Calculated properties

Within r²SCAN+rVV10 shifted to the HSE06 gap, ordered Rb1.5K0.5UTe3 [C2/m] is found to have a theoretical excess of the optical onset over the energy gap of 0.41 eV, an energy at which direct absorption first reaches 10 per micrometre of 2.50 eV, a coefficient of direct absorption for 589 nm light of 1.6 per μm and a η_max of an ideal 0.5 μm thick solar cell (direct transitions only) of 17.3 %.
Within r²SCAN+U shifted to the HSE06 gap, MnCr2TeO8 [Cmmm] is found to have a theoretical excess of the optical onset over the energy gap of 0.63 eV, an energy at which direct absorption first reaches 10 per micrometre of 3.47 eV, a coefficient of direct absorption for 589 nm light of 0.91 per μm and a η_max of an ideal 0.5 μm thick solar cell (direct transitions only) of 13.9 %.
Within r²SCAN+rVV10 shifted to the HSE06 gap, Rb2MnS3 [Cmce] is found to have a theoretical excess of the optical onset over the energy gap of 0.18 eV, an energy at which direct absorption first reaches 10 per micrometre of 1.42 eV, a coefficient of direct absorption for 589 nm light of 34 per μm and a η_max of an ideal 0.5 μm thick solar cell (direct transitions only) of 21.6 %.
NaCrVSe4 [Pm] was studied in r²SCAN shifted to the HSE06 gap, where its theoretical excess of the optical onset over the energy gap equals 0.38 eV, its energy at which direct absorption first reaches 10 per micrometre equals 1.02 eV, its coefficient of direct absorption for 589 nm light equals 20 per μm and its η_max of an ideal 0.5 μm thick solar cell (direct transitions only) equals 14.2 %.
Within r²SCAN+rVV10 shifted to the HSE06 gap, BaLaCuTe2S [Cmcm] is found to have a theoretical excess of the optical onset over the energy gap of 0.71 eV, an energy at which direct absorption first reaches 10 per micrometre of 2.88 eV, a coefficient of direct absorption for 589 nm light of 1.3 per μm and a η_max of an ideal 0.5 μm thick solar cell (direct transitions only) of 13.9 %.
Within r²SCAN shifted to the HSE06 gap, GdCrOS2 [C2/m] is found to have a theoretical excess of the optical onset over the energy gap of 0.96 eV, an energy at which direct absorption first reaches 10 per micrometre of 2.54 eV, a coefficient of direct absorption for 589 nm light of 0.077 per μm and a η_max of an ideal 0.5 μm thick solar cell (direct transitions only) of 8.9 %.
Within r²SCAN+rVV10 shifted to the HSE06 gap, Rb3LaPm2Te6 [C2/m] (remark: 4f levels left out) is found to have a theoretical excess of the optical onset over the energy gap of 0.67 eV, an energy at which direct absorption first reaches 10 per micrometre of 2.82 eV, a coefficient of direct absorption for 589 nm light of 0.00 per μm and a η_max of an ideal 0.5 μm thick solar cell (direct transitions only) of 6.5 %.
Ba4BiTe2Br [I4/mmm] was studied in r²SCAN shifted to the HSE06 gap with spin–orbit coupling, where its theoretical excess of the optical onset over the energy gap equals 0.17 eV, its energy at which direct absorption first reaches 10 per micrometre equals 2.11 eV, its coefficient of direct absorption for 589 nm light equals 9.9 per μm and its η_max of an ideal 0.5 μm thick solar cell (direct transitions only) equals 17.9 %.
Within r²SCAN shifted to the HSE06 gap with spin–orbit coupling, tungsten oxytetrabromide [I4/m] is found to have a theoretical excess of the optical onset over the energy gap of 0.02 eV, an energy at which direct absorption first reaches 10 per micrometre of 1.86 eV, a coefficient of direct absorption for 589 nm light of 29 per μm and a η_max of an ideal 0.5 μm thick solar cell (direct transitions only) of 31.3 %.
BaZrN2 [P4/nmm] was studied in r²SCAN shifted to the HSE06 gap, where its theoretical excess of the optical onset over the energy gap equals 0.01 eV, its energy at which direct absorption first reaches 10 per micrometre equals 2.97 eV, its coefficient of direct absorption for 589 nm light equals 2.6 per μm and its η_max of an ideal 0.5 μm thick solar cell (direct transitions only) equals 20.8 %.
Na3Ce2NpTe6 [C2/m] was studied in r²SCAN+rVV10 shifted to the HSE06 gap, where its theoretical excess of the optical onset over the energy gap equals 0.46 eV, its energy at which direct absorption first reaches 10 per micrometre equals 2.57 eV, its coefficient of direct absorption for 589 nm light equals 1.3 per μm and its η_max of an ideal 0.5 μm thick solar cell (direct transitions only) equals 13.0 %.
Within r²SCAN shifted to the HSE06 gap, Na2Pb3ZrS6 [C2/m] is found to have a theoretical excess of the optical onset over the energy gap of 0.48 eV, an energy at which direct absorption first reaches 10 per micrometre of 2.72 eV, a coefficient of direct absorption for 589 nm light of 0.00 per μm and a η_max of an ideal 0.5 μm thick solar cell (direct transitions only) of 11.5 %.
K3LiCe2S6 [C2/m] was studied in r²SCAN+rVV10 shifted to the HSE06 gap, where its theoretical excess of the optical onset over the energy gap equals 0.13 eV, its energy at which direct absorption first reaches 10 per micrometre equals 2.70 eV, its coefficient of direct absorption for 589 nm light equals 0.00 per μm and its η_max of an ideal 0.5 μm thick solar cell (direct transitions only) equals 10.0 %.
Within r²SCAN shifted to the HSE06 gap with spin–orbit coupling, K3Ca2PaTe6 [C2/m] is found to have a theoretical excess of the optical onset over the energy gap of 0.17 eV, an energy at which direct absorption first reaches 10 per micrometre of 2.55 eV, a coefficient of direct absorption for 589 nm light of 0.00 per μm and a η_max of an ideal 0.5 μm thick solar cell (direct transitions only) of 16.5 %.
Within r²SCAN shifted to the HSE06 gap, wurtzstannite copper cadmium germanium sulfide is found to have a theoretical excess of the optical onset over the energy gap of 0.09 eV, an energy at which direct absorption first reaches 10 per micrometre of 2.77 eV, a coefficient of direct absorption for 589 nm light of 4.4 per μm and a η_max of an ideal 0.5 μm thick solar cell (direct transitions only) of 26.5 %.
Sr5P3F [P63/mcm] was studied in r²SCAN+rVV10 shifted to the HSE06 gap, where its theoretical excess of the optical onset over the energy gap equals 0.16 eV, its energy at which direct absorption first reaches 10 per micrometre equals 2.70 eV, its coefficient of direct absorption for 589 nm light equals 2.4 per μm and its η_max of an ideal 0.5 μm thick solar cell (direct transitions only) equals 26.0 %.
FeRh2Se4 [C2/m] was studied in r²SCAN shifted to the HSE06 gap, where its theoretical excess of the optical onset over the energy gap equals 0.44 eV, its energy at which direct absorption first reaches 10 per micrometre equals 1.12 eV, its coefficient of direct absorption for 589 nm light equals 59 per μm and its η_max of an ideal 0.5 μm thick solar cell (direct transitions only) equals 14.1 %.
Within r²SCAN shifted to the HSE06 gap, Y3BiRu4O14 [R-3m] is found to have a theoretical excess of the optical onset over the energy gap of 0.16 eV, an energy at which direct absorption first reaches 10 per micrometre of 1.73 eV, a coefficient of direct absorption for 589 nm light of 31 per μm and a η_max of an ideal 0.5 μm thick solar cell (direct transitions only) of 26.1 %.
Within r²SCAN+rVV10 shifted to the HSE06 gap, UZr2Se6 [P-31m] is found to have a theoretical excess of the optical onset over the energy gap of 0.08 eV, an energy at which direct absorption first reaches 10 per micrometre of 1.85 eV, a coefficient of direct absorption for 589 nm light of 5.7 per μm and a η_max of an ideal 0.5 μm thick solar cell (direct transitions only) of 25.4 %.
LiNiCl4 [P-1] was studied in r²SCAN+U+rVV10 shifted to the HSE06 gap, where its theoretical excess of the optical onset over the energy gap equals 0.10 eV, its energy at which direct absorption first reaches 10 per micrometre equals 1.65 eV and its η_max of an ideal 0.5 μm thick solar cell (direct transitions only) equals 28.3 %.
NaRhTe2 [P-3m1] was studied in r²SCAN+rVV10 shifted to the HSE06 gap, where its theoretical excess of the optical onset over the energy gap equals 0.41 eV, its energy at which direct absorption first reaches 10 per micrometre equals 1.40 eV, its coefficient of direct absorption for 589 nm light equals 52 per μm and its η_max of an ideal 0.5 μm thick solar cell (direct transitions only) equals 17.3 %.
Within r²SCAN+rVV10 shifted to the HSE06 gap, TlCuRuCl6 [P21] is found to have a theoretical excess of the optical onset over the energy gap of 0.07 eV, an energy at which direct absorption first reaches 10 per micrometre of 1.53 eV and a η_max of an ideal 0.5 μm thick solar cell (direct transitions only) of 25.2 %.
Within r²SCAN+rVV10 shifted to the HSE06 gap, Rb2NpS4 [I4/mmm] is found to have a theoretical excess of the optical onset over the energy gap of 0.24 eV, an energy at which direct absorption first reaches 10 per micrometre of 1.31 eV, a coefficient of direct absorption for 589 nm light of 19 per μm and a η_max of an ideal 0.5 μm thick solar cell (direct transitions only) of 25.8 %.
Within r²SCAN+U+rVV10 shifted to the HSE06 gap, TaVI6 [P-31m] is found to have a theoretical excess of the optical onset over the energy gap of 0.04 eV, an energy at which direct absorption first reaches 10 per micrometre of 2.61 eV, a coefficient of direct absorption for 589 nm light of 0.86 per μm and a η_max of an ideal 0.5 μm thick solar cell (direct transitions only) of 18.1 %.